DFT results

DFT-HSE06 run on Na3TbEr2S6 (space group C2/m, no. 12) (remark: 4f levels left out) finished: calculated smallest valence-to-conduction band separation at the same k-point = 3.62 eV
DD-r²SCANH run on ScAl2N3 (space group Cmc21, no. 36) finished: calculated E_g = 4.55 eV
r²SCAN+rVV10 run on C6H4N2S3 (space group Cc) finished: effective mass of electrons along the crystallographic a axis = 1.9 m_0, effective electron mass along c* = 13 m_0, m_e* along b = 26 m_0
DFT-r2SCAN run on RhPtAs (space group F-43m, no. 216) finished: formation enthalpy = -0.33 eV per atom
DFT-r2SCAN run on LaMn2GeP (space group I4mm, no. 107) finished: largest sphere-integrated spin magnetic moment = 3.55 μ_B, total energy of the lowest non-AM ordering minus that of the lowest AM ordering = -29 meV per magnetic atom
r²SCAN+rVV10 run on hexagonal Hf3Al3C5 (0001) deposited on hexagonal V2AlC (0001) finished: ideal work of separation (W_sep) = 3.55 J m⁻², minimum atom–atom distance between film and substrate = 2.62 Å, ΔΦ (Hf3Al3C5 relative to V2AlC) = -1.77 eV
DFT-r2SCAN run on NaSr2NpO6 (space group P21/c, no. 14), Np-237 Moessbauer spectrometry finished: Np Mössbauer isomer shift with respect to NpAl2 = -85 mm/s, Np Mössbauer quadrupole coupling constant e²qQ = -18.13 mm/s, electric field gradient V_zz at Np = -9.27 ×10²¹ V/m², neptunium electric field gradient (EFG) asymmetry parameter = 0.64
r²SCAN+rVV10 run on CsTl2ZnBr5 (space group I4/mcm, no. 140) finished: CBM effective mass = 0.80 m_0
DFT-r2SCAN run on TaV2Ir (space group P42/mmc) finished: partial DOS of Ta 5d states at E_F per eV and Ta atom = 0.34, partial DOS of V 3d states at E_F per eV and V atom = 0.64, partial DOS of Ir 5d states at E_F per eV and Ir atom = 0.23
DFT-r2SCAN run on Cs4(CN)Br3 (space group Aem2, no. 39) finished: magnetic moment per atom = 0.00 μ_B/atom
DFT-HSE06 run on indium(III) nitride (InN) finished: calculated smallest valence-to-conduction band separation at the same k-point = 0.67 eV, calculated band-gap energy (incl. SOC) = 0.67 eV, calculated lowest direct bandgap including spin-orbit interaction = 0.67 eV; vs observed: band gap = 0.67 eV (wurtzite, 300 K), band gap = 0.7 eV (wurtzite, 298 K, approximate)
r²SCAN+rVV10 run on scandium tribromide (ScBr3) (space group R-3, no. 148), (0001) slab finished: surface ionization energy = 7.55 eV
DFT-r2SCAN run on MgFeSn2 (space group Cmcm, no. 63) finished: stiffness coefficient c44 = 28.3 GPa, stiffness coefficient c55 = 61.9 GPa, stiffness coefficient c66 = 32.5 GPa
DFT-r2SCAN run on BiInO3 (space group C2/c) finished: hole mass 16° off [101] = 2.8 m_0, b-axis hole effective mass = 3.9 m_0, hole mass 14° off [10−1] = 7.0 m_0
DFT-r2SCAN run on MgTi2In2 (space group P4/mbm, no. 127) finished: avg. Bader vol. (Mg) = 9.7 Å^3, avg. Bader vol. (Ti) = 15.1 Å^3, avg. Bader vol. (In) = 32.0 Å^3
r²SCAN+U run on PbGa2UBr8 (space group P2/m, no. 10) finished: volume per atom = 37.0 Å³ per atom
r²SCAN+U run on K2PbUBr8 (space group P2/m, no. 10) finished: NN U–Br separation = 2.79 Å, NN Pb–Br separation = 2.91 Å, NN K–Br separation = 3.15 Å
r²SCAN with HSE06 band edges run on Mg2SnGeN4 (space group Pmn21, no. 31), Mg antisite on the Sn site finished: 0–0 transition energy for electron capture starting from charge state -1 = 1.14 eV, lattice relaxation energy for electron capture by the -1 charge state = 0.57 eV, average phonon energy ⟨ħω⟩ for electron trapping at a defect of charge -1 = 61 meV, lower limit of the Huang-Rhys parameter for electron capture at q = -1 = 9.4, classical NMP barrier (e⁻ capture, initial charge state -1) = 0.14 eV, peak emission energy E_em for electron capture at charge -1 (if radiative) = 0.56 eV
r²SCAN shifted to the HSE06 gap run on CsBiCr2O8 (space group C2/m, no. 12) finished: optical absorption edge at 1 μm⁻¹ (direct transitions only) = 3.19 eV, calculated offset of the absorption onset above the band gap = 0.40 eV, optical absorption edge at 10 μm⁻¹ (direct transitions only) = 3.37 eV, 589 nm absorption coefficient due to k-conserving transitions = 0.00 per μm, ideal solar conversion efficiency of a 0.5 micron thick PV cell without phonon-assisted absorption = 2.4 %
DFT-r2SCAN run on Co14Al (space group P42/mnm) finished: magnetic moment on the aluminum atom = -0.09 μ_B
DFT-HSE06 run on PbTeO3 (space group P41) finished: calculated smallest valence-to-conduction band separation at the same k-point = 4.04 eV
DFT-r2SCAN run on HfRhIrGa (space group I-4m2, no. 119) finished: plasma frequency = 5.24 eV, r.m.s. Fermi speed = 8.84 ×10⁵ m/s, resistivity–mean free path product (ρλ) = 15.9 ×10⁻¹⁶ Ω m², minimum plasma frequency = 2.05 eV, Drude plasma energy (maximum over directions) = 8.61 eV, ρλ along the most favorable axis = 5.93 ×10⁻¹⁶ Ω m²
r²SCAN+rVV10 run on tetragonal AlInP2 (100) [zincblende (110)] deposited on matlockite-type BaHBr (101) finished: ideal work of separation (W_sep) = 0.81 J m⁻², minimum atom–atom distance between film and substrate = 1.72 Å, interfacial dipole = 1.54 eV
r²SCAN+rVV10 run on Ba4Mg2RhCu (space group P-6m2, no. 187) finished: calculated E_g = 0.00 eV